| crystal | space group | theory | conventional cell volume [Å³] | number of atoms in the cell | volume per atom [Å³] |
|---|---|---|---|---|---|
| Lu4S3Se | Pm-3m | GGA-PBEsol | 155.0 | 8 | 19.38 |